DFT results

Within r2SCAN, the PuCu$_{6}$Ga$_{6}$(010) surface (Immm, orthorhombic) is found to have a r2SCAN E$_{ad}$(H$_{2}$O) of -0.61 eV, a r2SCAN E$_{ad}$(NH$_{3}$) of -1.00 eV and a ΔE$_{ad}$(H$_{2}$O) − ΔE$_{ad}$(NH$_{3}$) from DFT with r²SCAN of 0.383 eV.

Within r²SCAN with HSE06 band edges, a vacant calcium site ($\mathrm{Va_{Ca}}$) in LiCa$_{2}$C$_{3}$H (P4/mbm, tetragonal) (in the growth environment that most promotes this defect) (remark: further charges may be stable) is found to have a defect formation energy E^f for a mid-gap Fermi level of 1.03 eV.

CaNiBr$_{6}$ (R$\bar{3}$, rhombohedral) was studied in PBEsol, where its bulk modulus B equals 32 GPa.

Within r2SCAN, ScRhPd2 (P4/mmm) is found to have a principal EFG component V$_{zz}$ at the Sc site of 0.42 ×10²¹ V/m², a quadrupole asymmetry parameter for scandium of 0.00, a Sc quadrupolar coupling magnitude of 2.24 MHz, a Sc NQR frequency ν$_{NQR}$ (highest line) of 0.480 MHz, a principal EFG component V$_{zz}$ at the Rh site of -4.01 ×10²¹ V/m² and a quadrupole asymmetry parameter for rhodium of 0.00.

Within HSE06, Sn on Hf's site next to a vacancy of O in monoclinic HfO2 (P21/c) is found to have a complex binding energy (positive = bound) for Fermi level at the host's own trapped hole's level of 0.32 eV, a complex binding energy (positive = bound) for Fermi energy at mid-gap of 0.38 eV, a complex binding energy (positive = bound) for Fermi energy at the conduction band edge of 0.92 eV and a complex binding energy (positive = bound) for neutral pair from neutral constituents of 1.99 eV.

Sc$_{4}$Zn$_{3}$Si (R$\bar{3}$m, rhombohedral) was studied in r2SCAN, where its principal EFG component V$_{zz}$ at the Si site equals -0.34 ×10²¹ V/m² and its quadrupole asymmetry parameter for silicon equals 0.00.

the Sr$_{3}$MgZn$_{3}$(107) surface (Imm2, orthorhombic) was studied in r2SCAN (remark: perhaps lowered by a distortion), where its surface energy equals 0.54 J m-2.

NiMn2F6 (R3) was studied in r²SCAN+U, where its computed E$_{gap}$ equals 3.95 eV.

Within r2SCAN, Hf6ZnAs2 (P-62m) is found to have a shear modulus of elasticity of 80.9 GPa, a Young's modulus (Y) of 203 GPa, a ν of 0.26, a theoretical density of 12.4 g/cm3, a K of 138 GPa and a universal anisotropy index A^U of 0.15.

VO2 (Pnma) was studied in r²SCAN+U, where its elastic constant C$_{44}$ equals 53.2 GPa, its elastic constant C$_{55}$ equals 42.2 GPa and its elastic constant C$_{66}$ equals 21.4 GPa.

GeSi$_{5}$ (P3m1, trigonal) (+2.4% [11$\bar{2}$0] uniaxial strain, lateral dimensions fixed) was studied in B3LYP, where its computed E$_{gap}$ equals 1.32 eV.

Within r²SCAN+rVV10 with HSE06 band edges, trigonal BaMg$_{2}$Sb$_{2}$(0001) with a cubic CdTe(111)B overlayer is found to have a valence-band offset (film minus the substrate) of -0.46 eV and a conduction-band offset (film minus the substrate) of -0.33 eV.